{"formula": "orthorhombic Sr₅Ga₂N₄", "sg": "Cmce", "case": "absolute temperature 600 K", "xc": "r²SCAN", "3rd-order/2nd-order force ratio in percent for thermal displacements with classical statistics": 30, "Γ_4ph as a percentage of Γ_total for heat-carrying phonons": 17, "coherences' conductivity κ_C as a percentage of total lattice thermal conductivity": 20}